[r²SCAN+rVV10] RbSeH·H₂O (space group Cmc2₁, #36): mean atoms-in-molecules (AIM) basin volume for Rb = 29.6 Å3, mean atoms-in-molecules (AIM) basin volume for O = 21.4 Å3, mean atoms-in-molecules (AIM) basin volume for H = 3.9 Å3, mean atoms-in-molecules (AIM) basin volume for Se = 40.2 Å3
[r2SCAN] Ir₂SnY₂ (space group Immm, #71): mean atoms-in-molecules (AIM) basin volume for Y = 15.2 Å3, mean atoms-in-molecules (AIM) basin volume for Ir = 26.6 Å3, mean atoms-in-molecules (AIM) basin volume for Sn = 23.8 Å3